Simulation summary

compound, symmetry, theory, result
CsRb3Br4, "Cmmm, orthorhombic", HSE06, "calculated minimum direct band gap 5.50 eV; calculated fundamental gap including spin–orbit effects 5.32 eV; calculated direct gap E_g,dir with spin-orbit coupling included 5.32 eV"
Pb2SiO4, P-1, HSE06, "calculated minimum direct band gap 3.63 eV; calculated fundamental gap including spin–orbit effects 3.51 eV; calculated direct gap E_g,dir with spin-orbit coupling included 3.51 eV"
Ba3Mn2TiO9, "P63/mmc, hexagonal", HSE06, calculated minimum direct band gap 3.56 eV
Rb2K3NaF6, "C2/m, monoclinic", HSE06, calculated minimum direct band gap 7.96 eV; calculated fundamental gap including spin–orbit effects 7.91 eV
CrSn2V3(PO4)6, "P1, triclinic", HSE06, calculated minimum direct band gap 1.49 eV; calculated fundamental gap including spin–orbit effects 1.49 eV
Ca2AlNbO6, "C2/m, monoclinic", HSE06, calculated minimum direct band gap 4.90 eV; calculated fundamental gap including spin–orbit effects 4.79 eV
Ga2(SeO3)3, P63/m, HSE06, calculated minimum direct band gap 5.70 eV; calculated fundamental gap including spin–orbit effects 5.66 eV
C28H36O2S4Si2, "P-1, triclinic", HSE06, calculated minimum direct band gap 0.67 eV; calculated fundamental gap including spin–orbit effects 0.68 eV
Cd3BeTe4, "Pmn21, orthorhombic", HSE06, calculated minimum direct band gap 2.01 eV; mass density 5.64 g/cm^3; E_compound − E_competing phases 21 meV/atom
BaCa2Sb2, "P-3m1, trigonal", HSE06, "calculated minimum direct band gap 2.16 eV; calculated fundamental gap including spin–orbit effects 1.62 eV; calculated direct gap E_g,dir with spin-orbit coupling included 2.11 eV"
LiHgGaGeP4, "I-4, tetragonal", r2SCAN+rVV10, calculated minimum direct band gap 1.58 eV
BaCaMoF7, "P21/c, monoclinic", HSE06, calculated minimum direct band gap 4.93 eV